DFT results

When TiWRuNi (#216) is calculated with PBEsol, the lowest optical phonon at the zone centre (negative if imaginary) is 25.66 cm⁻¹.
When W2CoNiSi2 (Ama2) is calculated with r2SCAN, the density is 12.45 g/cm³, the cohesive energy is 6.16 eV/atom and the states at Fermi level is 0.46 per eV per atom.
When Pr2CoAlO6 (P2/c) is calculated with r2SCAN, the density is 7.15 g/cm³ and the energy above competing phases is -5 meV/atom.
When CaIrSn$_2$ (#63) is calculated with PBE, the net magnetic moment is 0.0 μB/atom.
When BaThAlP$_3$ (#63) is calculated with r2SCAN+rVV10, the formation energy is -1.3 eV/atom.
We ran PBEsol on NaLi$_2$Sb (#225) (at p = 2.5 GPa) and found that its lowest optical phonon at the zone centre (negative if imaginary) is 159.8 cm⁻¹, its mean lattice thermal conductivity at 300 K is 5.359 W/(m K) and its mean lattice thermal conductivity at 300 K with a single isotope of each element is 5.570 W/(m K).
When B2 MgAg ((001)-plane biaxial strain: +4.5%, cell clamped out of plane) is calculated with PBEsol, the resistivity times mean free path, ρλ (in the basal plane) is 9.528 10⁻¹⁶ Ω m², the resistivity times mean free path, ρλ (along c) is 9.497 10⁻¹⁶ Ω m², the energy relative to the unstrained cell is 30.76 meV/atom and the mean in-plane stress, positive in tension is 5.676 GPa.
When TcP2O7 (I-42d) is calculated with r2SCAN, the largest atomic moment is 1.41 μB, the magnetisation is 0.00 T and the lead of parallel spins over the best other order is -380 meV per magnetic atom.
When BaNiC$_2$ (#38) is calculated with r2SCAN+rVV10, the density is 5.88 g/cm³, the energy above competing phases is 12 meV/atom and the cohesive energy is 5.76 eV/atom.
When CaCP$_2$ (#166) is calculated with SevenNet-l3i5 (machine-learned potential) (remark: doubtful: it relaxed to a cell whose proportions differ from the given one's by over 8%), the lowest optical phonon at the zone centre (negative if imaginary) is 122.9 cm⁻¹.
We ran r2SCAN on Na$_9$Sn$_4$ (#194) and found that its formation energy is -0.2 eV/atom.
We ran HSE06 on Rb2LiAlF6 (P-3m1) and found that its formation energy is -3.3 eV/atom.
We ran HSE06 on KNi$_2$S$_3$ (#166) and found that its calculated band gap is 1.4 eV.
We ran HSE06+D3 on Mg$_3$Fe$_2$O$_4$(OH)$_4$ (#164) and found that its formation energy is -1.9 eV/atom.
When MnNiAs$_2$ (#164) is calculated with r2SCAN, the bulk modulus is 86 GPa.
We ran r2SCAN+rVV10 on ordered Cs$_{0.5}$Na$_{0.5}$RuO$_3$ (#162) and found that its largest atomic moment is 1.37 μB and its magnetisation is 0.00 T.